Simulation summary

When As3Sc4Se [P-6m2, no. 187] is calculated with PBEsol, the magnetic moment per formula unit is 0.00 μB.
When Ag2CoO2Se2Sr2 [I4/mmm, no. 139] is calculated with HSE06 (remark: another spin order may be lower), the total magnetic moment is 3.00 μB per formula unit.
We ran r2SCAN on Fe6Sn23 [Fm-3m, no. 225] and found that its total magnetic moment is 0.00 μB per formula unit.
When CaNi2Si [P63/mmc] is calculated with r2SCAN, the net magnetic moment is 0.00 μB per formula unit.